DFT results

Formula & Space group & Functional & Remark & Result \\
\hline
MnAuSn2 & P-3m1 & r²SCAN & - & unit-cell volume (Z = 1) 88.00 Å³; volume per atom 22.00 Å³ \\
Sn2S3Se & P3m1 & r2SCAN+D3(BJ) & - & unit-cell volume (6 atoms) 142.3 Å³; volume per atom 23.71 Å³ \\
La2O2Se & P-3m1 & GGA-PBEsol & - & unit-cell volume 100.5 Å³; number of formula units Z 1; volume per atom 20.11 Å³ \\
Hf2GaSb3 & P-4m2 & r²SCAN & - & unit-cell volume (6 atoms) 132.8 Å³; volume per atom 22.13 Å³ \\
ScTiGa & P4/nmm & GGA-PBEsol & - & unit-cell volume 110.8 Å³; number of formula units Z 2; volume per atom 18.47 Å³ \\
WMoCuAl5 & P4/mmm & GGA-PBEsol & - & unit-cell volume (Z = 1) 115.2 Å³ \\
monoclinic Al2Mo3O12 & - & revPBE & - & unit-cell volume (Z = 8) 2210 Å³ \\
α-Ti & - & PET-OMat-S (machine-learned potential) & - & unit-cell volume (2 atoms) 34.66 Å³; volume per atom 17.33 Å³ \\
Ca5ZnPb3 & P63/mcm & r²SCAN & - & unit-cell volume (18 atoms) 534.4 Å³ \\
AuAlO2 & I-42d & r²SCAN & - & unit-cell volume 206.1 Å³; number of atoms in the cell 16 \\
PbGe3 & R3m & DFT-LDA & - & unit-cell volume (hexagonal axes) 612.5 Å³; number of atoms in the cell 24; volume per atom 25.52 Å³ \\
Sn3SiO8 & C2/m & GGA-PBEsol & - & unit-cell volume 263.9 Å³; number of formula units Z 2 \\
wurtzite InP & P63mc & GFN1-xTB (tight binding) & - & unit-cell volume (4 atoms) 106.8 Å³ \\
CsZn2GaSe4 & I222 & PET-OMAD-S (machine-learned potential) & - & unit-cell volume (16 atoms) 472.0 Å³; volume per atom 29.50 Å³ \\
Pb2GaSbO6 & P4/mmm & PET-OMAD-S (machine-learned potential) & - & unit-cell volume (Z = 1) 125.5 Å³ \\
Ba2CaWO6 & Fm-3m & r²SCAN & - & unit-cell volume (40 atoms) 593.6 Å³; volume per atom 14.84 Å³ \\
HfZrSi2O8 & P-4m2 & GGA-PBE & - & unit-cell volume 125.7 Å³; number of formula units Z 1 \\
BaAgP & P63/mmc & r2SCAN+rVV10 & - & unit-cell volume (6 atoms) 154.3 Å³; volume per atom 25.71 Å³ \\
MgMn2B2 & I4/mmm & r²SCAN & doubtful: it relaxed to a cell whose proportions differ from the given one's by over 8% & unit-cell volume 107.2 Å³; number of atoms in the cell 10; volume per atom 10.72 Å³ \\
WMo2S5Te & Cm & DFT-LDA & - & unit-cell volume (Z = 2) 333.0 Å³; volume per atom 18.50 Å³ \\
AuVO3 & R-3 & r2SCAN+rVV10 & - & unit-cell volume (hexagonal axes, Z = 6) 358.8 Å³ \\
RhPdNi2Sn2 & P4mm & r²SCAN & - & unit-cell volume (Z = 1) 93.50 Å³ \\
AlLaAgIn & F-43m & BEEF-vdW & - & unit-cell volume (Z = 4) 391.4 Å³; volume per atom 24.46 Å³ \\
AlSn2Se5F & C2/m & r2SCAN+rVV10 & - & unit-cell volume (Z = 4) 888.8 Å³ \\